At the r²SCAN+rVV10 level, Al₀.₃₈Si₀.₂₈Sr₀.₂Hf₀.₁₄O₁.₁₃N₀.₃₂ glass (remark: a learned potential made the glass; this method failed its lab check; its conductivities tend to be low) shows an Allen–Feldman thermal conductivity κ$_{AF}$ at 300 K of 0.740 W/(m K) and a thermal diffusivity α at 300 K of 0.359 mm²/s.
At the r²SCAN+rVV10 level, amorphous gallium-selenium (16 at.% Ga and 84 at.% Se) (remark: a learned potential made the glass; this method failed its lab check; its conductivities tend to be low) shows an Allen–Feldman thermal conductivity κ$_{AF}$ at 300 K of 0.148 W/(m K) and a thermal diffusivity α at 300 K of 0.109 mm²/s.
According to r²SCAN+rVV10, amorphous germanium-tellurium-selenium (14 at.% Ge, 36 at.% Te and 50 at.% Se) (remark: a learned potential made the glass; this method failed its lab check; its conductivities tend to be low) has an Allen–Feldman thermal conductivity κ$_{AF}$ at 300 K of 0.127 W/(m K) and a thermal diffusivity α at 300 K of 0.105 mm²/s.
At the r²SCAN+rVV10 level, a-Hf-Ta-Al-O (cation ratio Hf:Ta:Al = 60:29:11) (remark: a learned potential made the glass; this method failed its lab check; its conductivities tend to be low) shows an Allen–Feldman thermal conductivity κ$_{AF}$ at 300 K of 0.780 W/(m K) and a thermal diffusivity α at 300 K of 0.319 mm²/s.
At the r²SCAN+rVV10 level, amorphous Si84Al16 oxide (remark: a learned potential made the glass; this method failed its lab check; its conductivities tend to be low) shows an Allen–Feldman thermal conductivity κ$_{AF}$ at 300 K of 0.938 W/(m K) and a thermal diffusivity α at 300 K of 0.546 mm²/s.
At the r²SCAN+rVV10 level, a-IGTO (In:Sn:Ga = 79:13:8) (remark: a learned potential made the glass; this method failed its lab check; its conductivities tend to be low) shows an Allen–Feldman thermal conductivity κ$_{AF}$ at 300 K of 0.802 W/(m K) and a thermal diffusivity α at 300 K of 0.321 mm²/s.
At the r²SCAN+rVV10 level, amorphous Si63Sr21K16 oxide (remark: a learned potential made the glass; this method failed its lab check; its conductivities tend to be low) shows an Allen–Feldman thermal conductivity κ$_{AF}$ at 300 K of 0.642 W/(m K) and a thermal diffusivity α at 300 K of 0.357 mm²/s.
According to r²SCAN+rVV10, amorphous phosphorus-selenium (13 at.% P and 87 at.% Se) (remark: a learned potential made the glass; this method failed its lab check; its conductivities tend to be low) has an Allen–Feldman thermal conductivity κ$_{AF}$ at 300 K of 0.140 W/(m K) and a thermal diffusivity α at 300 K of 0.109 mm²/s.
According to r²SCAN+rVV10, a-Hf$_{28.2}$Lu$_{12.1}$O$_{29.8}$N$_{29.8}$ (remark: a learned potential made the glass; this method failed its lab check; its conductivities tend to be low) has an Allen–Feldman thermal conductivity κ$_{AF}$ at 300 K of 0.779 W/(m K) and a thermal diffusivity α at 300 K of 0.325 mm²/s.